DFT results

[MACE-MPA-0 (machine-learned potential)] O6 Sn1 Sr2 Zr1 [P4/mmm]: cell volume (Z = 1) = 143.2 Å³
[HSE06] As3 Cu4 Mg4 P1 [I4mm]: conventional cell volume = 389.7 Å³, number of formula units Z = 2
[PBEsol] BaZnOS [Cmcm]: cell volume (Z = 4) = 301.9 Å³
[r2SCAN] Co2 Ir1 Mn3 Si6 [C2/m]: unit-cell volume = 261.2 Å³, number of formula units Z = 2
[PBEsol] Al1 Bi7 Ga6 [R3m]: unit cell volume (hexagonal axes) = 1335 Å³, number of atoms in the cell = 42
[HSE12s] Ca2ZnAl [Cmcm]: conventional cell volume = 415.3 Å³, number of formula units Z = 4
[r²SCAN+rVV10] cubic Rb2TeBr6: conventional cell volume (36 atoms) = 1226 Å³
[PBEsol] Al1 Ga1 In1 Sb3 [Cm]: conventional cell volume (12 atoms) = 367.6 Å³, volume per atom = 30.63 Å³
[PET-OMAD-S (machine-learned potential)] Ag2 Ba1 S2 Se2 Sn1 [C2]: unit-cell volume = 411.5 Å³, number of atoms in the cell = 16, volume per atom = 25.72 Å³
[r2SCAN] Hf3WCo2 [P4/mmm]: cell volume V (Z = 1) = 100.6 Å³
[r2SCAN] MgNi3B2 [P6/mmm]: cell volume V (Z = 1) = 60.66 Å³
[r²SCAN+rVV10] Ir1 Sb1 Zn2 [P2_1]: unit cell volume (Z = 16) = 1094 Å³, volume per atom = 17.10 Å³
[r2SCAN] O8 Ti2 V1 W1 [P2/m]: cell volume V = 127.9 Å³, number of formula units Z = 1
[HSE06] Cu1 Mo1 Ni2 [I-4m2]: cell volume V = 94.98 Å³, number of formula units Z = 2, volume per atom = 11.87 Å³
[rMS-RPBEl] HfPdFeGa [F-43m] (remark: not the ground state): cell volume (16 atoms) = 240.1 Å³, volume per atom = 15.01 Å³
[LDA] Br2 Cl2 Ge1 In2 [Immm]: unit cell volume = 375.6 Å³, number of atoms in the cell = 14, volume per atom = 26.83 Å³
[r2SCAN] Cu1 Ga1 Mg1 Y1 [F-43m]: unit cell volume = 304.3 Å³, number of formula units Z = 4, volume per atom = 19.02 Å³
[r²SCAN+rVV10] Te1 Zr3 [P4/mmm]: volume of the unit cell = 100.7 Å³, number of atoms in the cell = 4
[r2SCAN] AcZnGaH [P3m1]: unit cell volume (Z = 1) = 77.52 Å³
[r2SCAN] Hg2Cd3O5 [R3m]: unit cell volume (hexagonal axes, 30 atoms) = 512.4 Å³
[PBE] Ir1 Si1 Ta1 [Pnma]: conventional cell volume = 179.4 Å³, number of formula units Z = 4, volume per atom = 14.95 Å³
[HSE06] LaYO4 [P1]: cell volume (Z = 2) = 169.8 Å³
[PBEsol] Ti4InN3 [P63/mmc]: unit cell volume = 185.3 Å³, number of formula units Z = 2
[HSE03] O4 Pb1 Sr3 [Pm-3m]: unit-cell volume (Z = 1) = 138.6 Å³
[MACE-MPA-0 (machine-learned potential)] tetragonal LiInO2: cell volume V = 181.6 Å³, number of formula units Z = 4
[PBE] Ag1 Pt1 [P-6m2]: unit cell volume = 32.92 Å³, number of atoms in the cell = 2
[PBE] wurtzite AlN: unit-cell volume = 42.87 Å³, number of atoms in the cell = 4, volume per atom = 10.72 Å³
[r²SCAN+rVV10] Ag1 Cl4 Cu1 Tl2 [I-42m]: volume of the unit cell (Z = 2) = 381.3 Å³, volume per atom = 23.83 Å³
[HSE06] As4 Cs1 K1 Mg4 Na2 [I4mm]: cell volume = 659.1 Å³, number of formula units Z = 2
[r2SCAN] C1 K4 O5 [P-1]: volume of the conventional unit cell = 358.4 Å³, number of formula units Z = 2
[r2SCAN] Fe2 Si2 Yb1 [I4/mmm]: unit-cell volume = 152.8 Å³, number of atoms in the cell = 10
[HSE06] Ga1 Na1 O4 Zn2 [I-42m]: unit cell volume = 197.9 Å³, number of formula units Z = 2, volume per atom = 12.37 Å³